First-principles data

Ti6PbTe [Pm-3], (221) surface; r2SCAN+rVV10; surface energy per unit area: 1.70 J/m^2
AsBi2Se(01-12) [R-3m, no. 166]; r2SCAN+rVV10; surface energy per unit area: 0.29 J/m^2
CsNdCuTe3 [Cmcm], (010) surface; r2SCAN+rVV10; surface energy per unit area: 0.30 J/m^2
CaIr2Si2(102) [Pnma, no. 62]; DFT-r2SCAN; surface energy per unit area: 1.50 J/m^2
MoO7Te2(10-2) [P2_1/c, no. 14]; DFT-r2SCAN; surface energy per unit area: 0.33 J/m^2
Ba2CI2N2(010) [C2/m, no. 12], film 9.5 angstroms in thickness; vdW-DF2 (remark: doubtful: it includes the strain energy of another functional's geometry); surface energy per unit area: 0.33 J/m^2
CsGeTe2 [P21/c], (001) surface; r2SCAN+rVV10; surface energy per unit area: 0.29 J/m^2
Zn2SnSb2Te [P3m1], (10-11) surface; r2SCAN+rVV10; surface energy per unit area: 0.57 J/m^2
AlCaInS4(001) [Cmcm, no. 63], terminated by a half-occupied layer of Ca, with S beneath; DFT-r2SCAN; surface energy per unit area: 0.55 J/m^2
La3MoO6(11-20) [R-3, no. 148]; r2SCAN+U (remark: may be polar); surface energy per unit area: 1.14 J/m^2
S3Sn2Tl2(100) [C2/c, no. 15], terminated by a half-occupied layer of S, with TlSn beneath; r2SCAN+rVV10; surface energy per unit area: 0.41 J/m^2
KLuTe3Zn(011) [Cmcm, no. 63]; r2SCAN+rVV10; surface energy per unit area: 0.43 J/m^2
AsFeSe(010) [P2_1/c, no. 14], film 14.5 angstroms in thickness; DFT-PBEsol; surface energy per unit area: 1.33 J/m^2
AlBe3N3(10-14) [R3m, no. 160]; DFT-r2SCAN (remark: may be polar); surface energy per unit area: 1.69 J/m^2
MoRh3Zn2(110) [P4/mmm, no. 123], film 6.0 angstroms in thickness; DFT-HSE06 (remark: doubtful: it includes the strain energy of another functional's geometry); surface energy per unit area: 2.17 J/m^2
CsI3Mn(10-10) [P6_3/mmc, no. 194], CsI-terminated, with 2 I beneath; r2SCAN+U+rVV10; surface energy per unit area: 0.16 J/m^2
B3CuP2S2(001) [P-4m2, no. 115]; DFT-r2SCAN (remark: may be polar); surface energy per unit area: 1.42 J/m^2
C4OTi5(001) [Immm, no. 71], film 22.8 angstroms in thickness; MS-PBEl (remark: doubtful: it includes the strain energy of another functional's geometry); surface energy per unit area: 3.49 J/m^2
Bi2MgNi2Ti(101) [I-42d, no. 122], spin-restricted; DFT-r2SCAN; surface energy per unit area: 1.21 J/m^2
In3PtRh2ScZr2(120) [Amm2, no. 38]; DFT (LDA); surface energy per unit area: 1.64 J/m^2
GaP [P63/mmc], (10-13) surface; DFT-r2SCAN (remark: perhaps lowered by a distortion); surface energy per unit area: 0.10 J/m^2 [expt.: GaP (F-43m): surface energy 1.5 J/m² (single crystal, (110) face, indentation bend fracture)]
CuNaS2(201) [Cccm, no. 66]; DFT-r2SCAN; surface energy per unit area: 0.27 J/m^2
V5AlC2 [Immm], (011) surface; DFT-r2SCAN; surface energy per unit area: 2.57 J/m^2
AgBSe2(001) [P-1, no. 2], Se-terminated, with Se and B beneath; r2SCAN+rVV10; surface energy per unit area: 0.11 J/m^2